{"compound": "ScAlN2", "space_group": "P3m1", "method": "PET-OMAD-S (machine-learned potential)", "unit cell volume [Å³]": 97.93, "number of formula units Z": 2}
{"compound": "orthorhombic platinum monogermanide", "method": "HSE06+D3", "unit cell volume [Å³]": 124.7, "number of formula units Z": 4}
{"compound": "WRh2", "space_group": "I41/amd", "method": "DFT-PBEsol", "unit cell volume (Z = 8) [Å³]": 338.6}
{"compound": "tetragonal Al3As2Sb", "space_group": "I-4m2, no. 119", "method": "DFT (LDA)", "unit cell volume (12 atoms) [Å³]": 291.2}
{"compound": "cubic PtIr", "space_group": "Pm-3m, no. 221", "method": "DFT-PBEsol", "unit cell volume (Z = 1) [Å³]": 29.68}
{"compound": "Ag2ZnSiS4", "space_group": "Pc", "method": "PET-MAD-S 1.6 (machine-learned potential)", "unit cell volume (Z = 2) [Å³]": 334.3}
{"compound": "full-Heusler AlFe2Ta", "space_group": "Fm-3m, no. 225", "method": "DFT-PBEsol", "unit cell volume [Å³]": 199.8, "number of atoms in the cell": 16, "volume per atom [Å³]": 12.49}
{"compound": "K2LiAlH6", "space_group": "Fm-3m", "method": "DFT-PBEsol", "unit cell volume (Z = 4) [Å³]": 458.8}
{"compound": "CeB4O6(OH)2Cl", "space_group": "Cc", "method": "r2SCAN+U", "unit cell volume [Å³]": 688.6, "number of formula units Z": 4}
{"compound": "tetragonal BaAg4CsTe4", "space_group": "P4/mmm, no. 123", "method": "r2SCAN+rVV10", "unit cell volume (10 atoms) [Å³]": 301.7}
{"compound": "orthorhombic NbW2Ge2Si4", "space_group": "Fmm2, no. 42", "method": "DFT (r2SCAN)", "unit cell volume (36 atoms) [Å³]": 515.9}
{"compound": "Cs2PbBr4", "space_group": "C2/m", "method": "PET-MAD-S 1.6 (machine-learned potential)", "unit cell volume [Å³]": 564.9, "number of formula units Z": 2, "volume per atom [Å³]": 40.35}
{"compound": "Rh4NiPtAl6", "space_group": "I4/mmm", "method": "PET-OMat-S (machine-learned potential)", "unit cell volume [Å³]": 324.6, "number of formula units Z": 2, "volume per atom [Å³]": 13.53}
{"compound": "tetragonal Pd2CaAs2", "space_group": "I4/mmm, no. 139", "method": "DFT (LDA)", "unit cell volume (10 atoms) [Å³]": 179.9}
{"compound": "LaFeGa5", "space_group": "P4/mmm", "method": "PET-OMat-S (machine-learned potential)", "remark": "not the ground state", "unit cell volume (Z = 1) [Å³]": 133.6}
{"compound": "Pb4TeSe3", "space_group": "R3m", "method": "DFT-PBE", "unit cell volume (hexagonal axes, 24 atoms) [Å³]": 767.4}